Calculations on MnI2·2H2O [C2/m] with r2SCAN+rVV10 yield a volume of the unit cell (Z = 2) of 310.0 Å³.

Calculations on ScAg5Si [P4/mmm, No. 123] with MACE-MPA-0 (machine-learned potential) yield a volume of the conventional unit cell of 130.4 Å³ and a number of atoms in the cell of 7.

Calculations on LaRh [P6_3/mmc, No. 194] with DFT (r2SCAN) yield a unit-cell volume of 99.48 Å³ and a number of formula units Z of 2.

Calculations on zinc-blende CdS [F-43m] with DFT (r2SCAN) yield a unit cell volume (8 atoms) of 204.1 Å³ and a volume per atom of 25.51 Å³.

With DFT (r2SCAN), we obtain for La2Mn2Si2N [P4_2/nmc, No. 137] a volume of the unit cell of 283.1 Å³ and a number of formula units Z of 2.

Calculations on alpha-Mg2C3 with hybrid DFT (HSE06) yield a volume of the unit cell (10 atoms) of 125.3 Å³ and a volume per atom of 12.53 Å³.

Calculations on CSi3 [P-3m1] with DFT-PBE yield a unit cell volume (Z = 2) of 118.8 Å³ and a volume per atom of 14.85 Å³.

With r2SCAN+rVV10, we obtain for NaPbSnSbO6 [R3] a unit-cell volume (hexagonal axes) of 375.0 Å³, a number of atoms in the cell of 30 and a volume per atom of 12.50 Å³.

Calculations on TbGeSe3 [R-3] with r2SCAN+D4 yield a unit cell volume (hexagonal axes) of 833.7 Å³ and a number of formula units Z of 6.

Calculations on TiSn3S5Se3 [Pm, No. 6] with PBE+D3(BJ) yield a unit-cell volume (Z = 1) of 271.0 Å³.

With r2SCAN+rVV10, we obtain for CsAs2Te4 [P-1] a volume of the unit cell of 514.6 Å³ and a number of formula units Z of 2.

With r2SCAN+U, we obtain for Li3FeO4 [Pmn2_1, No. 31] a volume of the unit cell of 164.5 Å³, a number of formula units Z of 2 and a volume per atom of 10.28 Å³.

Calculations on B2 CoGa [Pm-3m, No. 221] with LAK yield a cell volume (Z = 1) of 24.01 Å³.

Calculations on Y2CuO2Br3 [Pm, No. 6] with r2SCAN+rVV10 yield a unit-cell volume of 338.4 Å³ and a number of formula units Z of 2.

With AM05, we obtain for Ba2LaNbO6 [C2/m] a unit cell volume (20 atoms) of 319.7 Å³.

With hybrid DFT (HSE06), we obtain for CsAuS [Cmcm, No. 63] a unit cell volume of 423.4 Å³, a number of formula units Z of 4 and a volume per atom of 35.28 Å³.

With r2SCAN+rVV10, we obtain for CsCdBr3 [P63/mmc] a volume of the conventional unit cell (Z = 2) of 336.1 Å³.

With DFT-PBE, we obtain for KCaAl6Si2 [P4/mmm, No. 123] a cell volume V of 228.7 Å³ and a number of atoms in the cell of 10.

With DFT (r2SCAN), we obtain for LuYO3 [P6_3/mmc, No. 194] a unit cell volume of 146.3 Å³ and a number of atoms in the cell of 10.

With DFT (r2SCAN), we obtain for Li3NdSe3 [R-3, No. 148] a unit cell volume (hexagonal axes) of 980.7 Å³ and a number of atoms in the cell of 42.

With PET-OMat-S (machine-learned potential), we obtain for BaPd2AsSb [Fmmm, No. 69] a unit cell volume (40 atoms) of 940.0 Å³.

With MACE-MPA-0 (machine-learned potential), we obtain for MgV5O12 [C2, No. 5] a volume of the conventional unit cell of 514.3 Å³ and a number of formula units Z of 2.

With hybrid DFT (HSE06), we obtain for sulvanite-type Cu3NbTe4 a cell volume V (Z = 1) of 219.9 Å³ and a volume per atom of 27.49 Å³.

With r2SCAN+rVV10, we obtain for Tl3LuNb2O8 [P-3m1, No. 164] a volume of the unit cell of 243.6 Å³ and a number of formula units Z of 1.

With OFR2, we obtain for MgHgZn2Se2S2 [Cm, No. 8] a conventional cell volume of 368.3 Å³, a number of formula units Z of 2 and a volume per atom of 23.02 Å³.

With BEEF-vdW, we obtain for Cr3Ir [Pm-3n, No. 223] a unit cell volume of 103.6 Å³, a number of atoms in the cell of 8 and a volume per atom of 12.95 Å³.

Calculations on NbSi [Cmmm, No. 65] with DFT (r2SCAN) yield a cell volume V (4 atoms) of 62.75 Å³.

With DFT (r2SCAN), we obtain for Mg2HfGeSe6 [R3, No. 146] a cell volume V (hexagonal axes, 30 atoms) of 704.9 Å³ and a volume per atom of 23.50 Å³.

Calculations on ordered PbZr0.5Ti0.5O3 [I4mm, No. 107] with DFT-PBEsol yield a unit cell volume of 266.6 Å³ and a number of atoms in the cell of 20.

With DFT (r2SCAN), we obtain for BaPtP [P213] a unit cell volume of 283.2 Å³ and a number of formula units Z of 4.

Calculations on ordered Cd0.5Zn0.5S [R3m, No. 160] with Stillinger-Weber (force field) yield a volume of the unit cell (hexagonal axes, 24 atoms) of 531.5 Å³.

With DFT (r2SCAN), we obtain for LiCuAl2Se4 [I-4] a unit cell volume of 356.0 Å³ and a number of atoms in the cell of 16.